Calculated properties

Within DFT (r2SCAN), monoclinic Al2Si2O7 in P21/c is found to have an average sound velocity v_m of 5.78 km s⁻¹, a fastest elastic wave speed in any crystal direction of 10.43 km s⁻¹, a lowest elastic wave velocity along any direction of 4.58 km s⁻¹, a polycrystalline acoustic impedance of 29.4 MRayl and an amorphous limit of the lattice thermal conductivity at 300 K from the Cahill model of 1.57 W m-1 K-1.